- FeMnTi$_{2}$ (Pm$\bar{3}$m): HISS total magnetic moment per atom 0.17 Bohr magnetons per atom
- CaHo6FeNi8Sb8 (F-43m): DFT-r2SCAN (remark: 4f moments left out; the magnetic order is undecided) total magnetic moment per atom 0.00 Bohr magnetons per atom
- F$_{5}$GaMg (C222$_{1}$): r2SCAN+rVV10 total magnetic moment per atom 0.00 Bohr magnetons per atom
- K2CaNpF8 (I-4m2): DFT-r2SCAN total magnetic moment per atom 0.25 Bohr magnetons per atom
- HfI$_{6}$V (C2/m): rVV10 total magnetic moment per atom 0.00 Bohr magnetons per atom
- B$_{6}$Sc$_{2}$Zn (Pbam): DFT-r2SCAN total magnetic moment per atom 0.00 Bohr magnetons per atom
- RbSbF4 (Ama2): DFT-r2SCAN total magnetic moment per atom 0.00 Bohr magnetons per atom
- Bi$_{2}$CoO$_{8}$Pt (Cmmm): r2SCAN+U total magnetic moment per atom 0.00 Bohr magnetons per atom